DFT results

[HSEsol] GaZn2PtBa [I4mm]: volume of the conventional unit cell = 210.7 Å³, number of atoms in the cell = 10
[r²SCAN] Al3Ir [R-3m]: unit cell volume (hexagonal axes, 12 atoms) = 180.7 Å³